Simulation summary

At the r²SCAN+rVV10 level, GeBi4Te7 (P-3m1) shows a unit cell volume of 401.7 Å³, a number of formula units Z of 1 and a volume per atom of 33.47 Å³.
According to r²SCAN+D4, C54 TiSi2 (Fddd) has a unit cell volume (24 atoms) of 331.7 Å³.
At the DFT-r2SCAN level, Al5IrTi (P4/mmm, no. 123) shows a unit cell volume of 113.1 Å³, a number of formula units Z of 1 and a volume per atom of 16.16 Å³.
According to SOGGA11, AlVO4 (aluminium vanadate) (C2/m, no. 12) has a unit cell volume (Z = 8) of 550.3 Å³ and a volume per atom of 11.46 Å³.
According to MS-PBEl, HfMoCo4 (F-43m) has a unit cell volume (Z = 4) of 296.0 Å³.
According to DFT (LDA), CaMg2P2 (P-3m1) has a unit cell volume of 102.3 Å³ and a number of atoms in the cell of 5.
According to DFT-r2SCAN, Zn2HgTl3F9 (P-3m1, no. 164) has a unit cell volume of 229.2 Å³, a number of formula units Z of 1 and a volume per atom of 15.28 Å³.
At the DFT-r2SCAN level, WNbB2 (Amm2, no. 38) shows a unit cell volume of 86.64 Å³, a number of formula units Z of 2 and a volume per atom of 10.83 Å³.
According to PET-MAD-S 1.6 (machine-learned potential), alpha-PtTi has a unit cell volume of 61.76 Å³ and a number of formula units Z of 2.
At the DFT-PBEsol level, Ca3Sr2Ba (P4/mmm, no. 123) shows a unit cell volume (6 atoms) of 281.1 Å³.
At the DFT (LDA) level, GaMoNbSc (P4mm, no. 99) shows a unit cell volume of 66.20 Å³ and a number of atoms in the cell of 4.
According to DFT (LDA), NaCl-type lanthanum arsenide has a unit cell volume (8 atoms) of 223.2 Å³.
At the DFT-PBEsol level, Cd2GeSiN4 (I-4, no. 82) shows a unit cell volume of 198.0 Å³ and a number of atoms in the cell of 16.
According to DFT-r2SCAN, Si4Ge3Sn (Pm, no. 6) has a unit cell volume of 182.1 Å³ and a number of formula units Z of 1.
According to DFT-PBE, Mo3Ti3C5 (Cm, no. 8) has a unit cell volume of 244.9 Å³ and a number of formula units Z of 2.
According to vdW-DF-cx, Bi2In2Te5 (P-3m1) has a unit cell volume of 287.0 Å³, a number of atoms in the cell of 9 and a volume per atom of 31.89 Å³.
At the DFT-PBEsol level, PdMg2O4 (Cmmm, no. 65) shows a unit cell volume (Z = 2) of 151.4 Å³ and a volume per atom of 10.82 Å³.
At the r²SCAN+rVV10 level, Tl3PaSn2S6 (C2/m) shows a unit cell volume of 642.2 Å³, a number of atoms in the cell of 24 and a volume per atom of 26.76 Å³.
At the PET-OMAD-S (machine-learned potential) level, CsCl-type cesium bromide (Pm-3m, no. 221) shows a unit cell volume of 76.12 Å³ and a number of formula units Z of 1.
At the EAM (force field) level, Ni4PtPd4Co4 (I4/m, no. 87) shows a unit cell volume (Z = 2) of 328.0 Å³ and a volume per atom of 12.61 Å³.
At the DFT-r2SCAN level, Nb2AlLi7O10 (P2/c, no. 13) shows a unit cell volume of 364.8 Å³, a number of formula units Z of 2 and a volume per atom of 9.120 Å³.
According to BEEF-vdW, In8IrCu3 (Pm-3m, no. 221) has a unit cell volume (Z = 1) of 272.7 Å³.
At the r²SCAN+U level, CdV2O10P2 (Fdd2, no. 43) shows a unit cell volume (Z = 8) of 1313 Å³.
At the DFT-PBEsol level, Co4Lu2GdLaSi4 (Imm2, no. 44) shows a unit cell volume of 407.5 Å³, a number of atoms in the cell of 24 and a volume per atom of 16.98 Å³.
According to SevenNet-0+D3(BJ) (machine-learned potential), ordered InSe0.5S0.5 (P1, no. 1) (remark: doubtful: it relaxed to a cell whose proportions differ from the given one's by over 8%) has a unit cell volume of 98.79 Å³ and a number of atoms in the cell of 4.
At the TM level, TiMgN2 (R-3m, no. 166) shows a unit cell volume (hexagonal axes) of 117.1 Å³ and a number of atoms in the cell of 12.
At the AM05 level, TiPdGe (F-43m) shows a unit cell volume (12 atoms) of 203.2 Å³.
At the DFT-r2SCAN level, Li2AuGa3 (P3m1) shows a unit cell volume of 99.90 Å³ and a number of formula units Z of 1.
At the DFT-r2SCAN level, Pd2CuV (F222, no. 22) shows a unit cell volume of 220.0 Å³ and a number of formula units Z of 4.
At the r²SCAN+rVV10 level, YTlTe2 (R-3m, no. 166) shows a unit cell volume (hexagonal axes, Z = 3) of 411.1 Å³.
At the r²SCAN+rVV10 level, BeHgTe2 (I-42d, no. 122) shows a unit cell volume of 443.0 Å³, a number of formula units Z of 4 and a volume per atom of 27.69 Å³.
According to DFT-HSE06, TiMg2S4 (Cmmm, no. 65) has a unit cell volume (Z = 2) of 270.8 Å³.